Simulation summary

Br4CaLi2 (C2/m) / r2SCAN+rVV10 / average self-force constant of Li 37 N/m / average self-force constant of Ca 83 N/m / average self-force constant of Br 50 N/m
CaCoO8P2Sr (P-1) / r2SCAN+U / average self-force constant of Sr 98 N/m / average self-force constant of Ca 159 N/m / average self-force constant of Co 170 N/m / average self-force constant of P 997 N/m / average self-force constant of O 325 N/m
CrP2Se6 (R3) / r2SCAN+rVV10 / average self-force constant of Cr 142 N/m / average self-force constant of P 261 N/m / average self-force constant of Se 110 N/m
Ca2Fe2O7 (Imma) / r2SCAN+U / average self-force constant of Ca 122 N/m / average self-force constant of Fe 352 N/m / average self-force constant of O 167 N/m
Ca2CuF8Sr (P-1) / r²SCAN / average self-force constant of Sr 159 N/m / average self-force constant of Ca 134 N/m / average self-force constant of Cu 235 N/m / average self-force constant of F 96 N/m
MgZnO2 (Pmc21) / r²SCAN / average self-force constant of Mg 217 N/m / average self-force constant of Zn 178 N/m / average self-force constant of O 209 N/m
Au2F8Pd (P21/c) / r²SCAN / average self-force constant of Pd 213 N/m / average self-force constant of Au 542 N/m / average self-force constant of F 146 N/m
CaMgNiF6 (P-31c) / r2SCAN+U / average self-force constant of Ca 142 N/m / average self-force constant of Mg 206 N/m / average self-force constant of Ni 252 N/m / average self-force constant of F 114 N/m